r2SCAN run on Y2AuAl6Si4 (R-3m), (10-11) surface plane, outermost layer Y, subsurface Al finished: surface energy = 1.2 J/m2
r2SCAN run on W5B4C3 (P-6m2), (10-11) surface finished: surface energy = 3.8 J/m2
r2SCAN+rVV10 run on TlInGaI3 (P21/m), (011) surface plane finished: surface energy = 0.2 J/m2
r2SCAN run on Hf6N5 (C2/m), (10-1) surface plane, outermost layer Hf6N5, subsurface Hf6N5 finished: surface energy = 1.7 J/m2
r2SCAN+rVV10 run on zirconium nitride fluoride (P21/c), (100) surface plane finished: surface energy = 1.0 J/m2
r2SCAN+rVV10 run on Sb18IF53 (P1), (001) surface plane finished: surface energy = 0.2 J/m2
r2SCAN run on Cu2GaS3 (Cc), (13-3) surface plane finished: surface energy = 0.6 J/m2
r2SCAN run on AgAlS2 (P3m1), (10-11) surface finished: surface energy = 0.3 J/m2
r2SCAN run on Co17Ni12 (I-43m), (211) surface plane finished: surface energy = 2.4 J/m2
r2SCAN+rVV10 run on TlEu6Ag3Te14 (P63/mcm), (0001) surface plane (remark: may be polar) finished: surface energy = 0.5 J/m2
r2SCAN run on SrCaPb (Pnma), (201) surface plane finished: surface energy = 0.7 J/m2
r2SCAN run on γ-cadmium dihydroxide, (010) surface plane, alternative termination finished: surface energy = 0.6 J/m2
r2SCAN run on Sr3Ga2O6 (P21/c), (010) surface finished: surface energy = 0.8 J/m2
PET-MAD-S 1.6 (machine-learned potential) run on chromium diphosphide (C2/m), (100) surface plane, 7.1 Å thin film finished: surface energy = 1.6 J/m2
r2SCAN run on Ta6AlSb (Pm-3), (321) surface plane finished: surface energy = 2.2 J/m2
PBEsol run on CrMoCN (P3m1), (11-20) surface plane, 8.3 Å thin film finished: surface energy = 2.7 J/m2
r2SCAN run on Li2CuSb (F-43m), (221) surface (remark: may be polar) finished: surface energy = 0.6 J/m2
r2SCAN run on ZnCoRhO4 (Imma), (100) surface plane, spin polarisation off finished: surface energy = 2.4 J/m2
r2SCAN+rVV10 run on Ni12OsTa7Te12 (P2/m), (001) surface plane, spin polarisation off finished: surface energy = 0.2 J/m2
r2SCAN run on LiBe2BO4 (I-4), (102) surface finished: surface energy = 1.1 J/m2
r2SCAN run on Fe3GaSi2 (P6/mmm), (11-20) surface finished: surface energy = 2.1 J/m2
r2SCAN run on BaAuO2 (P63/mmc), (11-20) surface plane, 8.4 Å thin film finished: surface energy = 0.4 J/m2
r2SCAN+rVV10 run on orthorhombic potassium calcium trichloride, (001) surface plane finished: surface energy = 0.4 J/m2
MS-PBEl run on silver(II) sulphate (I-4), (100) surface plane, 11.7 Å thin film (remark: doubtful: it includes the strain energy of another functional's geometry) finished: surface energy = 0.1 J/m2